{"formula": "Sc₃AlO", "sg": "Pm3̄m", "xc": "vdW-DF3-opt2", "conventional cell volume [Å³]": 82.54, "number of formula units Z": 1}
{"formula": "Ce2GaAl4Si", "sg": "Amm2", "xc": "DFT-PBEsol", "volume of the unit cell [Å³]": 308.9, "number of formula units Z": 2}